r2SCAN meta-GGA predicts that Sc3WMn8 [P1, no. 1] has a formation enthalpy of -0.03 eV/atom.
r²SCAN+D3(BJ)-ATM+SOC gives SrGaScS4 [P4/nbm, no. 125] a formation enthalpy of -1.73 eV/atom.
r2SCAN meta-GGA predicts that Ag2Au3 [C2/m, no. 12] has a formation enthalpy of -0.06 eV/atom.
RPA@r²SCAN predicts that CdCo2O3 [P3m1, no. 156] (remark: not the ground state) has a formation enthalpy of -1.02 eV/atom.